Computed values

Formula & Symmetry & Method & Result \\
\hline
Rb$_8$In$_{27}$Sb$_{19}$ & R3 & r2SCAN+rVV10 & volumetric mass density 5.44 g/cm3; decomposition energy (negative if stable) 3 meV atom⁻¹; cohesive energy 2.74 eV atom⁻¹ \\
Ba$_2$Ag$_6$SnPb & Amm2 & DFT-r2SCAN & volumetric mass density 7.828 g/cm3; ⟨d$_{NN}$⟩ 2.926 Å; lattice constant a 6.912 Å; unit-cell parameter b 7.108 Å; unit-cell edge length c 10.78 Å; mean bond length at the Sn site for 5-fold coordination 2.745 Å \\